DFT results

CaVO$_2$ (space group R$\bar{3}$m) was studied in r2SCAN+U, where its total spin moment equals 0.00 μB per formula unit. Ru$_7$Ge$_3$Si (space group P$\bar{6}$m2) was studied in DFT (r2SCAN) (remark: another spin order may be lower), where its net magnetic moment equals 3.40 μB/formula unit. Within r2SCAN+rVV10, CsTh$_2$I$_5$ (space group P1) is found to have a total spin moment of 0.00 μB/formula unit. Within DFT (PBEsol), MnMo$_3$Ga$_4$ (space group P4/mmm) (remark: not the ground state) is found to have a magnetic moment of 3.25 μB per formula unit.